DFT results

## In<sub>4</sub>Cd<sub>3</sub>Se<sub>9</sub> in C2
r2SCAN+rVV10 results
conventional cell volume: 909.4 Å³
number of atoms in the cell: 32

## VLaO<sub>3</sub> in Pnma
r2SCAN meta-GGA results
conventional cell volume: 240.6 Å³
number of atoms in the cell: 20

## Pb2SSe in R-3m
DFT (PBE) results
cell volume V (hexagonal axes): 342.3 Å³
number of formula units Z: 3

## Hg<sub>6</sub>S<sub>5</sub>Te in P3m1
MACE-MPA-0 (machine-learned potential) results
cell volume V (12 atoms): 344.7 Å³
volume per atom: 28.72 Å³

## Cd<sub>2</sub>CaAs<sub>2</sub> in P-3m1
DFT (PBE) results
conventional cell volume: 124.1 Å³
number of atoms in the cell: 5

## Ni2Sn5 in C2/c
r2SCAN meta-GGA results
volume of the unit cell: 578.5 Å³
number of formula units Z: 4
volume per atom: 20.66 Å³

## C11H21N2O5P in P21
r2SCAN+rVV10 results
volume of the unit cell (Z = 2): 669.6 Å³

## alpha-AlTi<sub>3</sub>C<sub>2</sub>
r2SCAN meta-GGA results
conventional cell volume (12 atoms): 152.0 Å³

## Zn3Hg2S4Te in Imm2
Stillinger-Weber (force field) results
volume of the unit cell: 468.5 Å³
number of formula units Z: 2

## In2GaSb3N6 in Cm
PET-MAD-S 1.6 (machine-learned potential) results
volume of the conventional unit cell (Z = 2): 431.3 Å³
volume per atom: 17.97 Å³

## rock-salt BiSe
GFN1-xTB (tight binding) results
volume of the unit cell (8 atoms): 209.4 Å³

## BeHfB in P-6m2
r2SCAN+rVV10 results
unit-cell volume: 33.54 Å³
number of atoms in the cell: 3